Compound & Space group & Theory & Result \\
\hline
A15 AuZr$_3$ & - & r²SCAN & rms vibrational amplitude of zirconium along a single axis at T = 0 K 0.038 Å; rms vibrational amplitude of gold along a single axis at T = 0 K 0.032 Å \\
monoclinic La$_2$Mg$_2$Sn$_3$ & C2/m & r²SCAN & plasma frequency 2.44 eV; r.m.s. Fermi speed 3.94 ×10⁵ m/s; product of electrical resistivity ρ and carrier mean free path λ 34.0 ×10⁻¹⁶ Ω m²; min. plasma freq. 1.82 eV; maximum plasma frequency 2.86 eV; electrical resistivity times electron mean free path (ρ·λ) for transport along the best axis 24.8 ×10⁻¹⁶ Ω m² \\